First-principles data

DFT (r2SCAN) run on Ta3Hg2C2 (P-3m1) finished: cell volume = 104.4 Å³, number of formula units Z = 1
r2SCAN+D3(BJ) run on GaB3N4 (C2/m) finished: volume of the conventional unit cell = 318.6 Å³, number of formula units Z = 4, volume per atom = 9.956 Å³